Simulation summary

According to HSE06, Mg at the Al position in CuAu-ordered Ga0.5Al0.5N in P-4m2 (remark: further charges may be stable) has a trap level Et − Ev (0/1−) of 0.51 eV and a trap depth Ec − Et (0/1−) of 3.65 eV. According to HSE06, interstitial N in amorphous ZrSiO4 (mean over sites) (remark: this method failed its lab check; a learned potential made the glass) has a trap level Et − Ev (1+/0) of 2.45 eV, a trap depth Ec − Et (1+/0) of 3.12 eV, a trap level Et − Ev (0/1−) of 2.91 eV, a trap depth Ec − Et (0/1−) of 2.66 eV, a trap level Et − Ev (1−/2−) of 3.96 eV and a trap depth Ec − Et (1−/2−) of 1.60 eV. According to r2SCAN, Zn on Ga's site next to a vacancy of Ga in wurtzite GaN in P63mc (remark: Zn_Ga–v_Ga can rearrange into a lower defect) has a trap level Et − Ev (1−/2−) of 1.24 eV and a trap level Et − Ev (2−/3−) of 1.72 eV. At the DD-RSH-CAM level, In at the Cd position in ordered Cd0.75Zn0.25S in P-43m shows a trap level Et − Ev (1+/0) of 2.90 eV and a trap depth Ec − Et (1+/0) of 0.03 eV.